DFT results

compound; symmetry; functional; result
YMnCuSi2; I-4m2, #119; r²SCAN; "Y magnetic moment 0.05 μ_B; Mn magnetic moment 3.28 μ_B; Cu magnetic moment 0.04 μ_B; Si magnetic moment -0.05 μ_B"
KMnSn3O8; Cm, #8; r²SCAN+U; Mn magnetic moment 3.34 μ_B